{"compound": "Mn2AlZn", "space_group": "P4/mmm", "method": "hybrid DFT (HSE06)", "calculated band gap [eV]": 0.00}
{"compound": "CrW3(PO4)6", "space_group": "P1", "method": "hybrid DFT (HSE06)", "high-frequency dielectric constant": 3.34, "optical index n": 1.83, "Δn": 0.034, "below-gap reflectance": 0.086, "electronic dipole polarizability [Å³ per formula unit]": 48.4}